Calculated properties

| compound | space group | theory | remark | result |
|---|---|---|---|---|
| SnSe3 (tin selenide) | P4/nmm | LDA+SOC | doubtful: it relaxed to a cell whose proportions differ from the given one's by over 8% | volume of the unit cell (8 atoms) 187.8 Å³ |
| Rb2BaSiSe4 | I-42m | r2SCAN | - | unit-cell volume (Z = 2) 585.2 Å³ |
| Zr3TaSi2 (zirconium tantalum silicide) | Fmm2 | r2SCAN+rVV10 | - | cell volume 437.5 Å³; number of atoms in the cell 24 |
| WReSe4 | Pm | optB88-vdW | - | volume of the conventional unit cell 262.4 Å³; number of atoms in the cell 12 |
| Ti2Ir | I4/mmm | PBEsol | - | unit cell volume (6 atoms) 89.41 Å³ |
| LuYAl2O6 (lutetium yttrium aluminum oxide) | Imm2 | r2SCAN | - | volume of the unit cell 200.4 Å³; number of atoms in the cell 20 |
| chalcopyrite zinc germanium diarsenide | - | PBEsol | - | unit-cell volume 368.8 Å³; number of formula units Z 4 |
| Sr2MnOS3 | P2_1 | r2SCAN | - | unit-cell volume 1235 Å³; number of formula units Z 8 |
| BiSn2O6 (bismuth tin oxide) | P4_2/mnm | r2SCAN | - | unit cell volume (18 atoms) 236.5 Å³ |
| Pb4ZrTi3O12 | I4mm | HSE06 | - | volume of the unit cell 552.8 Å³; number of atoms in the cell 40 |
| W3MoO12 | P4mm | PET-OMat-S (machine-learned potential) | - | volume of the unit cell (16 atoms) 229.1 Å³ |
| B4N3P | P3m1 | PET-OMAD-S (machine-learned potential) | - | unit-cell volume (Z = 1) 56.83 Å³ |
| ordered Sn0.5Ge0.5 | P3m1 | PBEsol | - | cell volume 172.9 Å³; number of atoms in the cell 6 |
| AgCu2Sn intermetallic | P-6m2 | r2SCAN | - | volume of the conventional unit cell (4 atoms) 70.97 Å³ |
| TiZr5C3 | R3 | r2SCAN+SOC | - | unit-cell volume (hexagonal axes) 453.6 Å³; number of atoms in the cell 27; volume per atom 16.80 Å³ |
| chalcopyrite copper aluminium ditelluride | - | SevenNet-l3i5 (machine-learned potential) | - | conventional cell volume (16 atoms) 447.6 Å³ |